We ran DFT (r2SCAN) on Ru2NbAl [Fm-3m] and found that its inverse absorption coefficient α⁻¹ at 30.4 nm from time-dependent density functional theory is 12.9 nm, its inverse absorption coefficient α⁻¹ at 58.4 nm from time-dependent density functional theory is 7.0 nm, its TDDFT reflectance at 30.4 nm is 1.94 % and its TDDFT reflectance at 58.4 nm is 23.4 %.
When BeRu [Cmcm, No. 63] is calculated with DFT (r2SCAN), the inverse absorption coefficient α⁻¹ at 30.4 nm from time-dependent density functional theory is 20.8 nm, the inverse absorption coefficient α⁻¹ at 58.4 nm from time-dependent density functional theory is 6.0 nm, the TDDFT reflectance at 30.4 nm is 0.81 % and the TDDFT reflectance at 58.4 nm is 26.5 %.
We ran DFT-LDA on Re3B4C [P6_3/mmc, No. 194] and found that its inverse absorption coefficient α⁻¹ at 30.4 nm from time-dependent density functional theory is 41.9 nm, its inverse absorption coefficient α⁻¹ at 58.4 nm from time-dependent density functional theory is 5.1 nm, its TDDFT reflectance at 30.4 nm is 0.85 % and its TDDFT reflectance at 58.4 nm is 43.2 %.
When Tc4W [I4/m, No. 87] is calculated with DFT-LDA, the inverse absorption coefficient α⁻¹ at 30.4 nm from time-dependent density functional theory is 10.9 nm, the inverse absorption coefficient α⁻¹ at 58.4 nm from time-dependent density functional theory is 4.5 nm, the TDDFT reflectance at 30.4 nm is 1.27 % and the TDDFT reflectance at 58.4 nm is 44.8 %.
We ran DFT-LDA on K2SCl6 [Fm-3m, No. 225] and found that its inverse absorption coefficient α⁻¹ at 30.4 nm from time-dependent density functional theory is 94.3 nm, its inverse absorption coefficient α⁻¹ at 58.4 nm from time-dependent density functional theory is 9.2 nm, its TDDFT reflectance at 30.4 nm is 0.54 %, its TDDFT reflectance at 58.4 nm is 8.4 % and its attenuation length at λ = 30.4 nm normalized to its value at λ = 58.4 nm is 10.2.
When RaSCl6 [R-3m, No. 166] is calculated with DFT-LDA, the inverse absorption coefficient α⁻¹ at 30.4 nm from time-dependent density functional theory is 191.6 nm, the inverse absorption coefficient α⁻¹ at 58.4 nm from time-dependent density functional theory is 8.1 nm, the TDDFT reflectance at 30.4 nm is 0.41 %, the TDDFT reflectance at 58.4 nm is 15.9 % and the attenuation length at λ = 30.4 nm normalized to its value at λ = 58.4 nm is 23.8.
We ran DFT-LDA on CrS2 [P4_2/mnm, No. 136] and found that its inverse absorption coefficient α⁻¹ at 30.4 nm from time-dependent density functional theory is 122.9 nm, its inverse absorption coefficient α⁻¹ at 58.4 nm from time-dependent density functional theory is 9.1 nm, its TDDFT reflectance at 30.4 nm is 0.23 %, its TDDFT reflectance at 58.4 nm is 25.8 % and its attenuation length at λ = 30.4 nm normalized to its value at λ = 58.4 nm is 13.5.
We ran DFT-LDA on Cs2SeCl6 [Fm-3m, No. 225] and found that its inverse absorption coefficient α⁻¹ at 30.4 nm from time-dependent density functional theory is 166.5 nm, its inverse absorption coefficient α⁻¹ at 58.4 nm from time-dependent density functional theory is 10.3 nm, its TDDFT reflectance at 30.4 nm is 0.40 %, its TDDFT reflectance at 58.4 nm is 14.1 % and its attenuation length at λ = 30.4 nm normalized to its value at λ = 58.4 nm is 16.2.